When SrPbHf2O6 (P42/mcm) is calculated with GGA-PBEsol, the volume of the unit cell is 271.0 Å³ and the number of atoms in the cell is 20. When NiPtTe₁₀ (No. 12) is calculated with r²SCAN, the volume of the unit cell (24 atoms) is 708.4 Å³ and the volume per atom is 29.51 Å³. When ReNi₅ (No. 65) is calculated with GGA-PBEsol, the volume of the unit cell (Z = 2) is 132.2 Å³ and the volume per atom is 11.02 Å³. We ran r2SCAN+U on LaCrSnO₆ (No. 163) and found that its volume of the unit cell is 239.9 Å³ and its number of atoms in the cell is 18. We ran GGA-PBE on In₂GaSb₂As (No. 44) and found that its volume of the unit cell (12 atoms) is 386.3 Å³. We ran HSE06+D3 on RuSeS (No. 198) and found that its volume of the unit cell (Z = 4) is 185.6 Å³. When Cu₄Br₃Cl (No. 215) is calculated with PET-OMAD-S (machine-learned potential), the volume of the unit cell (8 atoms) is 167.4 Å³. When PbSnO₃ (No. 63) is calculated with SevenNet-0 (machine-learned potential), the volume of the unit cell is 294.9 Å³, the number of formula units Z is 4 and the volume per atom is 14.74 Å³.